Simulation summary

DFT-HSE06 predicts that Ti3SnO8 (Immm) has a volume of the conventional unit cell (Z = 2) of 257.8 Å³. DFT-HSE06 gives AlAs4In4Sb (I-4) a volume of the conventional unit cell of 567.2 Å³ and a number of formula units Z of 2. DFT-r2SCAN predicts that NbPdZr2 (P4/mmm) has a volume of the unit cell (Z = 1) of 77.28 Å³. DFT-HSE06 predicts that Ca2PN3 (Cmce) has a cell volume (48 atoms) of 600.6 Å³ and a volume per atom of 12.51 Å³. BLYP gives stannite copper cobalt tin sulfide a unit cell volume (16 atoms) of 336.6 Å³. SevenNet-l3i5 (machine-learned potential) gives AuGaLaZn2 (I-4m2) a unit cell volume of 206.2 Å³ and a number of atoms in the cell of 10. DFT-PBEsol gives CoFe2Rh (Cmmm) a unit cell volume (16 atoms) of 191.4 Å³. SevenNet-0 (machine-learned potential) predicts that HfZrTiNi4P4 (Pm) has a unit cell volume (11 atoms) of 158.3 Å³.